Computed values

When La on Ca's site in Ca2Bi2Se5 [P-3m1] is calculated with r2SCAN+rVV10 with HSE06 band edges, the donor level (+1/0) above E_v is 1.44 eV and the donor level (+1/0) below E_c is 0.01 eV.
We ran r2SCAN meta-GGA on the F_O–v_O center in theta-aluminum oxide [C2/m, No. 12] and found that its transition level (+3/+1) above E_v is 1.93 eV, its donor level (+1/0) above E_v is 4.89 eV and its acceptor level (0/-1) above E_v is 5.17 eV.
When the point defect O_i in La3InO6 [Cmc21, No. 36] is calculated with HSE06 hybrid DFT, the transition level (+2/0) above E_v is 0.86 eV, the transition level (+2/0) below E_c is 3.42 eV, the transition level (0/-2) above E_v is 2.22 eV and the transition level (0/-2) below E_c is 2.06 eV.
When the point defect Fe_i in alpha-aluminium fluoride [R-3c, No. 167] is calculated with r2SCAN with HSE06 band edges, the triple donor level (+3/+2) above E_v is 1.92 eV, the triple donor level (+3/+2) below E_c is 8.59 eV, the double donor level (+2/+1) above E_v is 5.97 eV, the double donor level (+2/+1) below E_c is 4.54 eV, the transition level (+1/-1) above E_v is 9.04 eV and the transition level (+1/-1) below E_c is 1.47 eV.
When Pb on Bi's site in tetragonal zircon BiVO4 [I41/amd] is calculated with r2SCAN with HSE06 band edges, the transition level (+1/-1) above E_v is 1.00 eV and the transition level (+1/-1) below E_c is 2.74 eV.
When the point defect v_S in CuAlSeS [I212121, No. 24] is calculated with r2SCAN with HSE06 band edges, the transition level (+2/0) above E_v is 0.51 eV, the transition level (+2/0) below E_c is 2.12 eV, the acceptor level (0/-1) above E_v is 1.93 eV, the acceptor level (0/-1) below E_c is 0.70 eV, the double acceptor level (-1/-2) above E_v is 2.37 eV and the double acceptor level (-1/-2) below E_c is 0.25 eV.
We ran r2SCAN with HSE06 band edges on the point defect Tm_Ca in Ca3SbBO3 [P63/mmc, No. 194] (Wyck. 2b, frac. coords. 0 0 0.25) (remark: further charges may be stable; 4f levels left out) and found that its donor level (+1/0) above E_v is 2.54 eV and its donor level (+1/0) below E_c is 0.36 eV.
When Si on Ga's site in Ag2GaBS4 [I-4] is calculated with HSE06 hybrid DFT, the transition level (+1/-1) above E_v is 2.10 eV and the transition level (+1/-1) below E_c is 0.72 eV.
When the point defect H_i in wurtzite indium(III) phosphide [P63mc, No. 186] is calculated with HSE06 hybrid DFT, the transition level (+1/-1) above E_v is 1.26 eV and the transition level (+1/-1) below E_c is 0.22 eV.
We ran r2SCAN+rVV10 with HSE06 band edges on the point defect Sb_i in KCdSb [P4/nmm, No. 129] and found that its donor level (+1/0) above E_v is 0.35 eV and its donor level (+1/0) below E_c is 0.02 eV.
We ran r2SCAN with HSE06 band edges on Tm on La's site in La2O2Se [P-3m1] (remark: 4f levels left out) and found that its donor level (+1/0) above E_v is 0.16 eV, its donor level (+1/0) below E_c is 3.22 eV, its acceptor level (0/-1) above E_v is 3.08 eV and its acceptor level (0/-1) below E_c is 0.30 eV.
When the point defect Sn_Sb in K2AgSb [Cmcm, No. 63] is calculated with HSE06 hybrid DFT, the donor level (+1/0) above E_v is 0.17 eV, the donor level (+1/0) below E_c is 1.53 eV, the acceptor level (0/-1) above E_v is 1.01 eV and the acceptor level (0/-1) below E_c is 0.68 eV.
We ran DD-RSH-CAM on the point defect v_Cu in CuHg2AlS4 [I-4, No. 82] and found that its acceptor level (0/-1) above E_v is 0.98 eV and its acceptor level (0/-1) below E_c is 0.79 eV.
When the point defect Fe_Zn in ordered Cd0.2Zn0.8Se [I-4m2, No. 119] (on the 4e position, fractional coordinates 0, 0, 0.39) is calculated with r2SCAN with HSE06 band edges, the donor level (+1/0) above E_v is 0.76 eV and the donor level (+1/0) below E_c is 1.36 eV.
We ran r2SCAN with HSE06 band edges on the point defect Mg_Cu in stannite copper cadmium tin selenide [I-42m, No. 121] (remark: further charges may be stable) and found that its donor level (+1/0) above E_v is 0.60 eV and its donor level (+1/0) below E_c is 0.00 eV.
When Cl on O's site in Ba2Hf3O8 [C2/m] (site 4i at 0.4 0 0.53) is calculated with r2SCAN with HSE06 band edges (remark: further charges may be stable), the donor level (+1/0) above E_v is 4.90 eV and the donor level (+1/0) below E_c is 0.80 eV.
When the point defect Ag_i in chalcopyrite AIS is calculated with r2SCAN with HSE06 band edges, the donor level (+1/0) above E_v is 1.44 eV and the donor level (+1/0) below E_c is 0.02 eV.
We ran HSE06 hybrid DFT on the point defect Be_B in quartz-type boron arsenate (remark: further charges may be stable) and found that its acceptor level (0/-1) above E_v is 1.27 eV and its acceptor level (0/-1) below E_c is 5.30 eV.
We ran r2SCAN with HSE06 band edges on the point defect v_Sb in MgTa2Ir3Sb3 [Cc, No. 9] (crystallographic site 4a located at 0.24, 0.08, 0.76) (remark: further charges may be stable) and found that its donor level (+1/0) above E_v is 0.20 eV, its donor level (+1/0) below E_c is 1.32 eV, its acceptor level (0/-1) above E_v is 0.39 eV, its acceptor level (0/-1) below E_c is 1.14 eV, its double acceptor level (-1/-2) above E_v is 0.97 eV and its double acceptor level (-1/-2) below E_c is 0.55 eV.
When the point defect F_O in NH4Y(C2O4)(SO4)·H2O [P21/c, No. 14] (on the 4e position, fractional coordinates 0.18, 0.08, 0.95) is calculated with DD-RSH-CAM, the donor level (+1/0) above E_v is 5.47 eV, the donor level (+1/0) below E_c is 2.56 eV, the acceptor level (0/-1) above E_v is 5.93 eV and the acceptor level (0/-1) below E_c is 2.09 eV.
We ran HSE06 hybrid DFT on Ta vacancy in Ta9VO25 [I-4] (site 8g at 0.12 0.68 1.0) (remark: further charges may be stable) and found that its transition level (+2/-1) above E_v is 1.31 eV, its transition level (+2/-1) below E_c is 2.74 eV, its transition level (-1/-5) above E_v is 2.42 eV and its transition level (-1/-5) below E_c is 1.63 eV.
We ran DD-RSH-CAM on the point defect Y_i in Y3O4Br [Cmcm, No. 63] and found that its triple donor level (+3/+2) above E_v is 5.44 eV, its triple donor level (+3/+2) below E_c is 1.75 eV, its double donor level (+2/+1) above E_v is 5.68 eV, its double donor level (+2/+1) below E_c is 1.51 eV, its donor level (+1/0) above E_v is 6.76 eV and its donor level (+1/0) below E_c is 0.43 eV.
When the point defect Sn_In in CdInAsS [R3m, No. 160] is calculated with DD-RSH-CAM, the donor level (+1/0) above E_v is 1.09 eV and the donor level (+1/0) below E_c is 0.00 eV.
We ran HSE06 hybrid DFT on the point defect Sc_i in ScInS2 [R-3m, No. 166] and found that its transition level (+3/+1) above E_v is 0.33 eV and its transition level (+3/+1) below E_c is 0.51 eV.
When Nb on U's site in Na2Ba2UO2S4 [P-1] is calculated with r2SCAN with HSE06 band edges (remark: further charges may be stable), the transition level (+1/-1) above E_v is 1.02 eV and the transition level (+1/-1) below E_c is 1.53 eV.
When the point defect Mo_i in ordered W0.5Mo0.5S2 [P-6m2, No. 187] is calculated with HSE06 hybrid DFT, the triple donor level (+3/+2) above E_v is 0.46 eV, the triple donor level (+3/+2) below E_c is 0.91 eV, the double donor level (+2/+1) above E_v is 1.05 eV and the double donor level (+2/+1) below E_c is 0.31 eV.
We ran HSE06 hybrid DFT on the point defect N_i in amorphous TeO2 (site-averaged) (remark: this method failed its lab check; a learned potential made the glass; often metastable) and found that its double acceptor level (-1/-2) above E_v is 2.69 eV and its double acceptor level (-1/-2) below E_c is 1.23 eV.
We ran r2SCAN with HSE06 band edges on the point defect Se_Zn in MgZn2Se3 [Cc, No. 9] (crystallographic site 4a located at 0.0, 0.42, 0.0) and found that its double donor level (+2/+1) above E_v is 0.32 eV, its double donor level (+2/+1) below E_c is 2.46 eV, its donor level (+1/0) above E_v is 0.70 eV, its donor level (+1/0) below E_c is 2.08 eV, its acceptor level (0/-1) above E_v is 1.89 eV and its acceptor level (0/-1) below E_c is 0.89 eV.
When the point defect Tm_Cd in ordered Mg0.25Cd0.5Zn0.25Te [I-4, No. 82] (direct coordinates 0 0.5 0.25, Wyckoff symbol 2c) is calculated with HSE06 hybrid DFT (remark: 4f levels left out), the donor level (+1/0) above E_v is 2.12 eV and the donor level (+1/0) below E_c is 0.02 eV.
We ran r2SCAN with HSE06 band edges on the point defect Bi_Ag in AgBiSCl2 [Cmcm, No. 63] (remark: further charges may be stable) and found that its double donor level (+2/+1) above E_v is 1.69 eV and its double donor level (+2/+1) below E_c is 0.28 eV.
When P on S's site in beta-GaS [P63/mmc] is calculated with HSE06 hybrid DFT, the acceptor level (0/-1) above E_v is 0.55 eV and the acceptor level (0/-1) below E_c is 1.86 eV.
We ran r2SCAN with HSE06 band edges on the point defect v_In in ScIn(BO3)2 [R-3, No. 148] (remark: further charges may be stable) and found that its triple acceptor level (-2/-3) above E_v is 2.23 eV and its triple acceptor level (-2/-3) below E_c is 3.75 eV.